With DFT-r2SCAN, we obtain for Zn₃Pt₂ (#43) a Pt 5d orbital occupancy per atom of 9.4, an E_F-referenced center of mass of the occupied Pt 5d partial DOS of -3.24 eV, a Zn 3d orbital occupancy per atom of 10 and an E_F-referenced center of mass of the occupied Zn 3d partial DOS of -7.39 eV.
Calculations on FrAmP₂O₈ (#12) with DFT-r2SCAN yield a m*_DOS (electrons) of 4.5 m0, an effective density of states in the conduction band at room temperature of 2.4e+20 cm⁻³, a CB1–CB2 separation within the CBM spin channel of 0.26 eV, an exchange splitting between the conduction band minima of the two spin channels of 2.06 eV, a hole mass of 2.7 m0 and a hole DOS mass m_dh of 2.5 m0.
With DFT-r2SCAN, we obtain for Al₂PtRhTi₂ (#187) a minimum Pt–Al interatomic distance of 2.55 Å, a minimum Rh–Al interatomic distance of 2.55 Å and a shortest Ti–Ti distance of 2.57 Å.
With DFT-HSE06, we obtain for C₁₅H₂₃NO (#5) a computed smallest direct gap of 5.13 eV and a computed electronic band gap E_g with SOC included of 5.09 eV.
With DFT-r2SCAN, we obtain for Hf3TiN2 (Amm2) (-1% biaxial strain in the (001) plane) a longest Ti–X distance (X = first-shell neighbor) of 2.132 Å and a relative change in the (001) interplanar spacing of 0.588 %.
Calculations on Bi₃NiCo₂La₉ (#164) (-2.4% uniaxial strain parallel to [11̄00]) with DFT-PBEsol yield an E(ε) − E(0) of 3.115 meV atom⁻¹ and a uniaxial normal stress (compression negative) of -1.376 GPa.
Calculations on the 193Ir Mössbauer effect in Al₄AuIrSr₂ (#38) with DFT-r2SCAN yield an isomer shift at Ir nuclei with respect to a metallic Ir absorber of 1.00 mm/s.
Calculations on Rh₃Cr (#221) (at T = 300 K) with DFT-r2SCAN (remark: metallic, and in good metals electrons carry most of the heat; the lattice part leaves out scattering by electrons, so may be too high) yield a lattice thermal conductivity of 18 W/mK, an isotopically pure lattice thermal conductivity of 18 W/mK, a phonon thermal conductivity κ_ph in grains of size 100 nm of 13 W/mK, a phonon thermal diffusivity D_ph of 6.3 mm²/s, a C_V/V of 2.87 MJ/(m³ K) and a heat-capacity-weighted anharmonic linewidth (% of frequency) of 0.43.
Calculations on Ta4VFe3 (Pmmm) with DFT-r2SCAN yield a Ta 5d partial density of states at the Fermi level per eV per Ta atom of 0.64, a V 3d partial density of states at the Fermi level per eV per V atom of 1.18 and a Fe 3d partial density of states at the Fermi level per eV per Fe atom of 0.69.
With DFT-HSE06, we obtain for CuAsS₂ (#33) a computed smallest direct gap of 1.12 eV and a computed electronic band gap E_g with SOC included of 1.11 eV.
Calculations on a (101̄1)-oriented surface of Al₇Ag₂Y₃ (#166) (Y-terminated, with Al beneath and, on the other side, Ag-terminated, with 2 Al beneath) with DFT-r2SCAN yield an avg. surface energy γ_s of 1.34 J/m² and a half the trace of the mean surface stress tensor (tensile positive) of 1.3 N/m.
With DFT-r2SCAN, we obtain for Cs2RbKV2O7 (C2/m) an enthalpy of formation of -2.48 eV/atom.
With QSGW with the vertex, we obtain for SiC (Pbca) a QP energy gap at the vertex-corrected QSGW level of 4.11 eV and a smallest direct gap in vertex-corrected quasiparticle self-consistent GW of 4.49 eV. In the lab, SiC (3C, F-43m) shows a smallest direct gap of 5.8 eV (X5v-X1c critical point transition, assigned with band calculation, reflectivity). In the lab, SiC (6H, P63mc) shows a band gap of 3.02 eV (298 K).
Calculations on a (0001)-oriented surface of Pd₆La₂B (#164) (15.9 Å slab) with HSE12s (remark: doubtful: it includes the strain energy of another functional's geometry) yield a surface energy of 0.85 J/m².
With r²SCAN+SOC, we obtain for a neutral Y vacancy (next to 4 Ca and 8 Y) in Y₂MgCa (#99) (supercell size: 32 atoms, reference: pure elements) (remark: doubtful: it includes the strain energy of another functional's geometry) a formation energy E_f of 1.90 eV.
With HSEsol, we obtain for MoNb₄ (#87) (-1% (001) biaxial strain) a computed energy band gap of 0.00 eV.